monoclinic Mn2TaTe6 (space group C2/m) by r2SCAN+rVV10 → cell volume V 490.3 Å³, number of atoms in the cell 18, volume per atom 27.24 Å³
In2Al3As4Sb (space group Imm2) by PET-OMat-S (machine-learned potential) → unit cell volume 540.9 Å³, number of formula units Z 2